Simulation summary

Q: What does r²SCAN give for ZrTiAs₂ (#186)?
A: The unit-cell volume is 151.0 Å³ and the number of formula units Z is 2.